Simulation summary

crystal	symmetry	method	remark	result
ordered Sr<sub>4</sub>BeGe<sub>0.5</sub>Si<sub>2.5</sub>B<sub>2</sub>O<sub>14</sub>	P1, No. 1	r2SCAN	-	conventional cell volume 586.1 Å³; number of atoms in the cell 48; volume per atom 12.21 Å³
TaNiGe	P63mc	r2SCAN+rVV10	-	conventional cell volume 85.22 Å³; number of atoms in the cell 6
Sr<sub>8</sub>Sb<sub>5</sub>Br	I-4, No. 82	r2SCAN+rVV10	-	conventional cell volume 980.6 Å³; number of formula units Z 2
HfZr4CN4	R3m	r2SCAN	-	conventional cell volume (hexagonal axes, 30 atoms) 365.2 Å³; volume per atom 12.17 Å³
Fe<sub>4</sub>CoPd<sub>2</sub>Cu	P4/mmm, No. 123	EAM (force field)	-	conventional cell volume (8 atoms) 100.9 Å³
D022 MoNi<sub>3</sub>	-	HSE06	-	conventional cell volume 91.42 Å³; number of atoms in the cell 8; volume per atom 11.43 Å³
KRbSn<sub>2</sub>SO<sub>2</sub>	C2/m, No. 12	HSE06	-	conventional cell volume 377.3 Å³; number of formula units Z 2
BaSrZnLaTe<sub>4</sub>	P2/m, No. 10	HISS	-	conventional cell volume 282.1 Å³; number of atoms in the cell 8; volume per atom 35.26 Å³
Cr3AgN	P-4m2, no. 115	PET-OMat-S (machine-learned potential)	doubtful	conventional cell volume (5 atoms) 59.03 Å³
Na<sub>2</sub>GdIO<sub>6</sub>	P2<sub>1</sub>/c, No. 14	r2SCAN	-	conventional cell volume 257.2 Å³; number of formula units Z 2
In3Ga2As2PSb2	C2	r2SCAN	-	conventional cell volume 1122 Å³; number of atoms in the cell 40
La3Fe2Sb6	P2/c	r2SCAN	-	conventional cell volume 1209 Å³; number of atoms in the cell 44; volume per atom 27.47 Å³
ScSn	Fm-3m, No. 225	r2SCAN	-	conventional cell volume 205.9 Å³; number of formula units Z 4
Ba2ScSnO6	Fm-3m	PBEsol	-	conventional cell volume (Z = 4) 568.3 Å³
Sc<sub>3</sub>Cu<sub>2</sub>	P-3m1, No. 164	PET-MAD-S 1.6 (machine-learned potential)	-	conventional cell volume (5 atoms) 97.73 Å³
ordered Zr<sub>0.75</sub>Ti<sub>0.25</sub>	P6<sub>3</sub>/mmc, No. 194	r2SCAN	-	conventional cell volume (8 atoms) 175.5 Å³
MgTiO<sub>3</sub>	Cmc2<sub>1</sub>, No. 36	MACE-MPA-0 (machine-learned potential)	-	conventional cell volume 214.2 Å³; number of formula units Z 4; volume per atom 10.71 Å³
K<sub>6</sub>V<sub>3</sub>Cl<sub>14</sub>	P3, No. 143	r2SCAN+U+rVV10	-	conventional cell volume 634.8 Å³; number of atoms in the cell 23
AgAuTe<sub>2</sub>	P3m1, No. 156	HSE06	-	conventional cell volume (4 atoms) 120.1 Å³; volume per atom 30.03 Å³
Sc3GaO6	R3	PBEsol	-	conventional cell volume (hexagonal axes) 333.2 Å³; number of atoms in the cell 30
SrMg2InSn	Fmm2	PET-OMAD-S (machine-learned potential)	-	conventional cell volume (Z = 4) 545.0 Å³; volume per atom 27.25 Å³
CaAl4As4	P3m1	r2SCAN	-	conventional cell volume 208.1 Å³; number of formula units Z 1
NbMoS<sub>4</sub>	Cm, No. 8	PBE+D3(BJ)	-	conventional cell volume (12 atoms) 211.5 Å³
Ba<sub>3</sub>ZrPb<sub>2</sub>O<sub>9</sub>	P-3m1, No. 164	PW91	-	conventional cell volume 240.8 Å³; number of formula units Z 1